GaZnCu2Si2P3S3 (space group P31, no. 144), carriers: electrons by HSE06 -> minimum direct CB1–CB2 splitting near the CBM (HSE06, up to 5 eV) 0.01 eV
ZnSrPF (space group P4/nmm, no. 129) by HSE06 -> minimum direct CB1–CB2 splitting near the CBM (HSE06, up to 5 eV) 0.57 eV